{"formula": "TaW3", "sg": "#123", "xc": "r²SCAN", "N(E_F) [per eV per atom]": 0.33}
{"formula": "Al2Mg3Sr", "sg": "#12", "xc": "r²SCAN", "N(E_F) [per eV per atom]": 0.38}
{"formula": "Y3IrPtAgIn3", "sg": "P-6", "xc": "r²SCAN", "N(E_F) [per eV per atom]": 0.62}
{"formula": "BaZnP", "sg": "C2/m", "xc": "r²SCAN+rVV10", "N(E_F) [per eV per atom]": 0.14}
{"formula": "VCr5Ge2", "sg": "P-4m2", "xc": "r²SCAN", "N(E_F) [per eV per atom]": 0.67}
{"formula": "FeGe3Y", "sg": "#107", "xc": "r²SCAN", "N(E_F) [per eV per atom]": 0.41}
{"formula": "Ca3Cu3Mg", "sg": "#11", "xc": "r²SCAN", "N(E_F) [per eV per atom]": 0.55}
{"formula": "La3Pd3Si", "sg": "#12", "xc": "r²SCAN", "N(E_F) [per eV per atom]": 0.67}